{"compound": "CdMg2Te3", "space_group": "Cc", "system": "T = 300 K", "method": "r2SCAN+rVV10", "50% thermal conductivity accumulation frequency [cm^-1]": 22, "90% thermal conductivity accumulation frequency [cm^-1]": 63}
{"compound": "B4Nb", "space_group": "Immm", "system": "in the CrB4 lattice", "method": "GGA-PBEsol", "average DOS within approximately ±0.2 eV of the Fermi level [states/eV per atom]": 0.239}